| Compound | Space group | System | Theory | off-diagonal fraction κ<sub>OD</sub>/κ<sub>L</sub> at room temperature (phonon Boltzmann transport, MLFF) [%] | 4-phonon scattering normalised by total scattering for heat-transporting modes at room temperature (phonon Boltzmann equation, MLFF) [%] | Phonon mean free path at 50% cumulative lattice thermal conductivity at room temperature (BTE, machine-learning potential) [nm] |
|---|---|---|---|---|---|---|
| Pt<sub>4</sub>SeS<sub>3</sub> | P-42m, no. 111 | temperature: 300 | Boltzmann equation in PET-MAD, on a structure that the potential relaxed and DFT didn't | 0.0 | 9 | 149.4 |